orthorhombic Ag2BAsS4 [Pmn2_1]; r2SCAN; electron mass (along c) 0.35 m_e; electron mass (along a) 0.64 m_e; electron mass (along b) 11 m_e
scheelite-type ErAsO4; HSE06 (remark: doubtful); electron effective mass 0.92 electron masses
monoclinic MoO(P2O7) [P2_1/c]; r2SCAN; nearest neighbours (P–O) 1.45 Å; nearest neighbours (Mo–O) 1.65 Å
half-Heusler HfNiSn; r²SCAN+D4; elastic constant C33 270 GPa; elastic constant C44 82.3 GPa; elastic constant C66 82.3 GPa
orthorhombic CaLu2O4 [Pnma], oxygen vacancy, multiplicity 4, Wyckoff letter c, fractional position 0.49, 0.25, 0.29; r²SCAN with HSE06 band edges (remark: further charges may be stable); transition level above valence band (+2/+1) 3.03 eV; transition level below conduction band (+2/+1) 2.31 eV; transition level above valence band (+1/0) 4.00 eV; transition level below conduction band (+1/0) 1.34 eV
TaNi2Os [Cmcm]; r2SCAN; theoretical band gap 0.0 eV
orthorhombic Ag2CdSnTe2Se2 [Fmm2]; r²SCAN+rVV10; formation energy -0.3 eV per atom
cubic Zn4Se3S [P-43m]; r2SCAN; bulk over shear modulus 2.17; longitudinal sound speed 4.67 km/s; transverse sound speed 2.50 km/s; mean sound speed 2.79 km/s; Debye temperature 297 K; minimum lattice thermal conductivity 0.69 W/(m K)
perovskite-type CeRh3B; r2SCAN; electrons per atom (filled shells, Ce 5d) 2.3; band centre from the Fermi level (filled shells, Ce 5d) -3.17 eV; electrons per atom (filled shells, Ce 4f) 1.1; band centre from the Fermi level (filled shells, Ce 4f) -1.56 eV; electrons per atom (filled shells, Rh 4d) 8.2; band centre from the Fermi level (filled shells, Rh 4d) -2.88 eV
tetragonal DyZn12 [I4/mmm], (110) face, top layer 2 Zn, then 2 Zn and 2 Zn and, on the other side, top layer 2 Zn, then 2 Zn and DyZn2; r2SCAN; mean surface energy 1.34 J/m²; mean tensile surface stress averaged over directions 1.9 N/m
monoclinic Ni5Ge [C2/m]; r2SCAN; elastic constant (C11) 317 GPa; elastic constant (C12) 179 GPa; elastic constant (C13) 136 GPa; elastic constant (C22) 285 GPa; elastic constant (C23) 165 GPa; elastic constant (C33) 337 GPa
LiInSi2O6 pyroxene, at 300 kelvin; r2SCAN; lattice thermal conductivity (a) 6.0 W/(m K); lattice thermal conductivity (b) 6.5 W/(m K); lattice thermal conductivity (c) 11 W/(m K)
orthorhombic Ga2Te2S [Imm2]; r²SCAN+SOC; undoped Seebeck coefficient with scattering by density of states (900 K) -531 μV/K
orthorhombic Pb15TiO17 [Pmm2], neutral lead vacancy, 2h position, fractional coordinates 0.5, 0.44, 0.5, under lead-rich conditions; r²SCAN+rVV10; unrelaxed formation energy 5.71 eV; change of net moment 0.0 μB
monoclinic TlAlGeS3 [P2_1/m], cerium-on-germanium substitution; r²SCAN with HSE06 band edges (remark: further charges may be stable); transition level above valence band (+1/0) 0.38 eV; transition level below conduction band (+1/0) 0.73 eV
orthorhombic TiOBr [Pmmn], at 300 kelvin; r²SCAN+U+rVV10; median free path (heat carriers) 23 nm; median speed (heat carriers) 2.8 km/s; median lifetime (heat carriers) 8.3 ps